Computed values

HfFeIr4Zn2 (space group P4/mmm, #123)
functional: r2SCAN meta-GGA
C11: 394 GPa
C12: 122 GPa
C13: 197 GPa
C33: 330 GPa
C44: 137 GPa
C66: 73.5 GPa

MnS2 (space group R-3m, #166), +2.4% biaxial strain in the (0001) plane
functional: optB88-vdW
maximum local spin moment: 2.934 μB
expt.: unstrained MnS2 (Pa-3): ordered moment 5 μB (for Mn, 4.2 K)

AgMnO2 (space group C2/m), +2% biaxial strain in the (100) plane, other dimensions held
functional: DFT-LDA
remark: not the ground state
DOS near EF (about ±0.2 eV): 0.193 states/eV per atom
avg. Fermi velocity vF: 2.061 10⁵ m/s
spin polarization near EF: 30.65 %
maximum local spin moment: 3.567 μB

Ca4GeP4 (space group P4_2/nmc, #137), Ca_Ge, in the growth that favours it most
functional: r2SCAN with HSE06 band edges
remark: further charges may be stable
formation energy with the Fermi level at midgap: 3.27 eV

C11H16N6O6 (space group P-1)
functional: r2SCAN+rVV10
energy above the ground-state hull: 101 meV per atom
atomisation energy per atom: 4.80 eV per atom
theoretical density: 1.58 g/cc

Tb(OH)2Cl (space group P2_1/m, #11)
functional: r2SCAN+rVV10
rms vibrational amplitude of Tb in the a direction at 298 K: 0.078 Å
RMS atomic displacement (Tb, b axis, 298 K): 0.065 Å
298 K rms displacement ⟨u_c²⟩^(1/2) of terbium atoms: 0.086 Å
rms vibrational amplitude of O in the a direction at 298 K: 0.087 Å
RMS atomic displacement (O, b axis, 298 K): 0.088 Å
298 K rms displacement ⟨u_c²⟩^(1/2) of oxygen atoms: 0.090 Å

MgRuO4 (space group I41md)
functional: r2SCAN meta-GGA
modulus of elasticity in shear: 68 GPa
Young's modulus: 181 GPa

V4InC2As (space group P-6m2, #187)
functional: DFT (PBEsol)
formation energy from the elements: -0.54 eV per atom